Calculated properties

[DFT-LDA] WRuIrRh (Pmmm, no. 47): cell volume per atom = 13.8 Å3/atom
[DFT (r2SCAN)] Lu2Tl2SSe3 (P3m1, no. 156): volumetric mass density = 7.842 g/cm3, average distance from each atom to its closest neighbor = 2.903 Å, cell parameter a = 4.032 Å, lattice parameter c = 15.46 Å, avg. NN distance at the Lu site (6 neighbors) = 2.788 Å
[r2SCAN+rVV10] NdAlO3 (11-20)/polar orthorhombic ZrO2 (110) stack: work of separation = 2.55 J/m², shortest distance across the interface = 1.93 Å, interfacial dipole = 1.92 eV
[r2SCAN+rVV10] Ti (10-11)/cubic CdS (110) stack: shortest distance across the interface = 2.31 Å, interfacial dipole = -0.83 eV
[PET-MAD-S 1.6 (machine-learned potential)] CsRb2InBr4 (P2/m, no. 10), uniaxial [010] strain of +3.6%: cell volume per atom = 42.4 Å3/atom
[PET-OMat-S (machine-learned potential)] Pt2Ni3AgAl6 (Amm2, no. 38): cell volume per atom = 13.6 Å3/atom
[r2SCAN+U and HSE06] Ni2GaSbO6 (R3, no. 146): highest LO frequency of the IR-active modes = 718 cm^-1
[DFT (r2SCAN)] PtSbP (P2_13, no. 198): energy separation between the two highest valence bands = 0.66 eV
[r2SCAN+rVV10 with HSE06 band edges] Mg2CdZnSe4 (I-42m, no. 121), Cd-site vacancy (V_Cd): unpaired electron count at charge +2 = 0.00, unpaired electron count at charge -1 = 1, unpaired electron count at charge -2 = 0.00
[DFT (r2SCAN)] 6R-calcium digermanide (R-3m, no. 166): first-neighbor distance r(Ge–Ge) = 2.53 Å, minimum Ca–Ge interatomic distance = 3.02 Å
[DFT (r2SCAN)] CdZn2S3 (R3m), Ga substituting for Zn (site 1 of 2), 1 in 8: substitutional energy = 1.65 eV
[vdW-DF-cx] Hf3Rh5 (Pbam, no. 55) (remark: doubtful: it includes the strain energy of another functional's geometry): formation energy from the elements = -0.90 eV per atom